compound & symmetry & lab value & theory & result \\
\hline
SnCdAs$_{2}$ & P-4m2, #115 & SnCdAs2 (I-42d): linear thermal expansion coefficient 4.7 10⁻⁶/K (300 K), heat capacity 97.6 J/(mol K), standard entropy 173.3 J/(mol K) & DFT (r2SCAN) & lowest optical phonon at the zone centre (negative if imaginary) 44.76 cm⁻¹; mean linear thermal expansion coefficient at 300 K 5.591 10⁻⁶/K; mean Grüneisen parameter at 300 K 0.666; heat capacity at constant pressure at 300 K 95.60 J/(mol K); entropy at 298.15 K 158.36 J/(mol K) \\
PtRhRuW & Pmmm, #47 & - & PET-OMAD-S (machine-learned potential) & lowest optical phonon at the zone centre (negative if imaginary) 80.27 cm⁻¹; mean linear thermal expansion coefficient at 300 K 7.700 10⁻⁶/K; mean Grüneisen parameter at 300 K 2.527; heat capacity at constant pressure at 300 K 96.72 J/(mol K); entropy at 298.15 K 135.72 J/(mol K) \\
AlCu$_{3}$ & I4/mmm, #139 & AlCu3 (phase not stated): heat capacity 97.24 J/(mol K) (290 to 373 K, mean over 17-100 C) & PET-OMAD-S (machine-learned potential) & lowest optical phonon at the zone centre (negative if imaginary) 138.8 cm⁻¹; mean linear thermal expansion coefficient at 300 K 21.15 10⁻⁶/K; mean Grüneisen parameter at 300 K 2.669; heat capacity at constant pressure at 300 K 97.76 J/(mol K); entropy at 298.15 K 123.20 J/(mol K) \\
RhAsSe & P2$_{1}$3, #198 & - & PET-OMAD-S (machine-learned potential) & lowest optical phonon at the zone centre (negative if imaginary) 110.3 cm⁻¹; mean linear thermal expansion coefficient at 300 K 8.234 10⁻⁶/K; mean Grüneisen parameter at 300 K 1.512; heat capacity at constant pressure at 300 K 70.02 J/(mol K); entropy at 298.15 K 86.70 J/(mol K) \\
AuPdTi$_{6}$ & Pm-3, #200 & - & PET-OMAD-S (machine-learned potential) & lowest optical phonon at the zone centre (negative if imaginary) 118.1 cm⁻¹; mean linear thermal expansion coefficient at 300 K 10.53 10⁻⁶/K; mean Grüneisen parameter at 300 K 1.715; heat capacity at constant pressure at 300 K 190.72 J/(mol K); entropy at 298.15 K 253.44 J/(mol K) \\
InGa2As3 & Imm2 & - & DFT (PBEsol) & lowest optical phonon at the zone centre (negative if imaginary) 58.07 cm⁻¹; mean linear thermal expansion coefficient at 300 K 5.967 10⁻⁶/K; mean Grüneisen parameter at 300 K 0.719; heat capacity at constant pressure at 300 K 141.30 J/(mol K); entropy at 298.15 K 211.38 J/(mol K) \\
AlNi$_{2}$Mg & P4/mmm, #123 & - & DFT (r2SCAN) & lowest optical phonon at the zone centre (negative if imaginary) 113.4 cm⁻¹; mean linear thermal expansion coefficient at 300 K 13.02 10⁻⁶/K; mean Grüneisen parameter at 300 K 1.753; heat capacity at constant pressure at 300 K 92.48 J/(mol K); entropy at 298.15 K 104.52 J/(mol K) \\
SnPb$_{2}$S$_{3}$ & P-3m1, #164 & - & PET-OMAD-S (machine-learned potential) & lowest optical phonon at the zone centre (negative if imaginary) 44.84 cm⁻¹; mean linear thermal expansion coefficient at 300 K 28.82 10⁻⁶/K; thermal expansion coefficient across the c axis at 300 K 31.09 10⁻⁶/K; thermal expansion coefficient along the c axis at 300 K 24.28 10⁻⁶/K; mean Grüneisen parameter at 300 K 2.838; heat capacity at constant pressure at 300 K 156.12 J/(mol K) \\
PtHfSi & P-62m, #189 & - & DFT (PBEsol) & lowest optical phonon at the zone centre (negative if imaginary) 62.28 cm⁻¹; mean linear thermal expansion coefficient at 300 K 8.309 10⁻⁶/K; mean Grüneisen parameter at 300 K 2.137; heat capacity at constant pressure at 300 K 69.66 J/(mol K); entropy at 298.15 K 98.97 J/(mol K) \\
PtAg & P4/nmm, #129 & - & DFT (PBEsol) & lowest optical phonon at the zone centre (negative if imaginary) 81.63 cm⁻¹; mean linear thermal expansion coefficient at 300 K 11.50 10⁻⁶/K; mean Grüneisen parameter at 300 K 2.457; heat capacity at constant pressure at 300 K 50.62 J/(mol K); entropy at 298.15 K 80.44 J/(mol K) \\
MoNb & Cmmm, #65 & - & DFT (r2SCAN) & lowest optical phonon at the zone centre (negative if imaginary) 196.8 cm⁻¹; mean linear thermal expansion coefficient at 300 K 5.779 10⁻⁶/K; mean Grüneisen parameter at 300 K 1.653; heat capacity at constant pressure at 300 K 47.76 J/(mol K); entropy at 298.15 K 59.02 J/(mol K) \\
SrCa$_{2}$O$_{3}$ & P-3m1, #164 & - & DFT (r2SCAN) & lowest optical phonon at the zone centre (negative if imaginary) 121.3 cm⁻¹; mean linear thermal expansion coefficient at 300 K 11.52 10⁻⁶/K; thermal expansion coefficient across the c axis at 300 K 11.60 10⁻⁶/K; thermal expansion coefficient along the c axis at 300 K 11.34 10⁻⁶/K; mean Grüneisen parameter at 300 K 1.562; heat capacity at constant pressure at 300 K 130.92 J/(mol K) \\
Al$_{5}$GaAs$_{6}$ & C222, #21 & - & PET-OMAD-S (machine-learned potential) & lowest optical phonon at the zone centre (negative if imaginary) 76.67 cm⁻¹; mean linear thermal expansion coefficient at 300 K 4.165 10⁻⁶/K; mean Grüneisen parameter at 300 K 0.514; heat capacity at constant pressure at 300 K 268.7 J/(mol K); entropy at 298.15 K 348.4 J/(mol K) \\
TiSc$_{2}$B$_{6}$ & P6/mmm, #191 & - & DFT (PBEsol) & lowest optical phonon at the zone centre (negative if imaginary) 301.5 cm⁻¹; mean linear thermal expansion coefficient at 300 K 5.372 10⁻⁶/K; mean Grüneisen parameter at 300 K 1.262; heat capacity at constant pressure at 300 K 141.57 J/(mol K); entropy at 298.15 K 92.97 J/(mol K) \\
VS & P-6m2, #187 & - & DFT (r2SCAN) & lowest optical phonon at the zone centre (negative if imaginary) 394.9 cm⁻¹; mean linear thermal expansion coefficient at 300 K 8.560 10⁻⁶/K; thermal expansion coefficient across the c axis at 300 K 8.664 10⁻⁶/K; thermal expansion coefficient along the c axis at 300 K 8.351 10⁻⁶/K; mean Grüneisen parameter at 300 K 1.666; heat capacity at constant pressure at 300 K 43.40 J/(mol K) \\
CGeSi$_{4}$ & Imm2, #44 & - & DFT (PBEsol) & lowest optical phonon at the zone centre (negative if imaginary) 100.7 cm⁻¹; mean linear thermal expansion coefficient at 300 K 1.964 10⁻⁶/K; mean Grüneisen parameter at 300 K 0.331; heat capacity at constant pressure at 300 K 117.90 J/(mol K); entropy at 298.15 K 120.24 J/(mol K) \\
Mg4GeSn & R-3m & - & DFT (PBEsol) & lowest optical phonon at the zone centre (negative if imaginary) 66.45 cm⁻¹; mean linear thermal expansion coefficient at 300 K 16.18 10⁻⁶/K; thermal expansion coefficient across the c axis at 300 K 16.62 10⁻⁶/K; thermal expansion coefficient along the c axis at 300 K 15.31 10⁻⁶/K; mean Grüneisen parameter at 300 K 1.412; heat capacity at constant pressure at 300 K 143.16 J/(mol K) \\
NiMgSi & P4/nmm, #129 & - & DFT (PBEsol) & lowest optical phonon at the zone centre (negative if imaginary) 165.7 cm⁻¹; mean linear thermal expansion coefficient at 300 K 13.57 10⁻⁶/K; mean Grüneisen parameter at 300 K 1.561; heat capacity at constant pressure at 300 K 69.36 J/(mol K); entropy at 298.15 K 78.27 J/(mol K) \\
ordered Mg$_{0.5}$Cd$_{0.5}$Te & I-42d, #122 & - & DFT (r2SCAN) & lowest optical phonon at the zone centre (negative if imaginary) 42.97 cm⁻¹; mean linear thermal expansion coefficient at 300 K 5.171 10⁻⁶/K; mean Grüneisen parameter at 300 K 0.525; heat capacity at constant pressure at 300 K 47.94 J/(mol K); entropy at 298.15 K 85.64 J/(mol K) \\
B$_{2}$AsBi & P-4m2, #115 & - & DFT (r2SCAN) & lowest optical phonon at the zone centre (negative if imaginary) 132.1 cm⁻¹; mean linear thermal expansion coefficient at 300 K 5.423 10⁻⁶/K; thermal expansion coefficient across the c axis at 300 K 5.560 10⁻⁶/K; thermal expansion coefficient along the c axis at 300 K 5.151 10⁻⁶/K; mean Grüneisen parameter at 300 K 0.934; heat capacity at constant pressure at 300 K 75.28 J/(mol K) \\
ordered W$_{0.5}$Mo$_{0.5}$Ru & P4/mmm, #123 & - & DFT (PBEsol) & lowest optical phonon at the zone centre (negative if imaginary) 123.4 cm⁻¹; mean linear thermal expansion coefficient at 300 K 7.279 10⁻⁶/K; mean Grüneisen parameter at 300 K 2.470; heat capacity at constant pressure at 300 K 49.72 J/(mol K); entropy at 298.15 K 69.94 J/(mol K) \\
TiAu2Al & Fm-3m & - & DFT (PBEsol) & lowest optical phonon at the zone centre (negative if imaginary) 82.22 cm⁻¹; mean linear thermal expansion coefficient at 300 K 13.63 10⁻⁶/K; mean Grüneisen parameter at 300 K 2.598; heat capacity at constant pressure at 300 K 99.64 J/(mol K); entropy at 298.15 K 174.36 J/(mol K) \\
ordered Sc$_{0.8}$In$_{0.2}$N & Immm, #71 & - & DFT (r2SCAN) & lowest optical phonon at the zone centre (negative if imaginary) 120.8 cm⁻¹; mean linear thermal expansion coefficient at 300 K 8.034 10⁻⁶/K; mean Grüneisen parameter at 300 K 1.819; heat capacity at constant pressure at 300 K 39.14 J/(mol K); entropy at 298.15 K 34.52 J/(mol K) \\
antiperovskite Y3TlC & Pm-3m & - & DFT (PBEsol) & lowest optical phonon at the zone centre (negative if imaginary) 78.76 cm⁻¹; mean linear thermal expansion coefficient at 300 K 8.243 10⁻⁶/K; mean Grüneisen parameter at 300 K 1.254; heat capacity at constant pressure at 300 K 115.20 J/(mol K); entropy at 298.15 K 178.75 J/(mol K) \\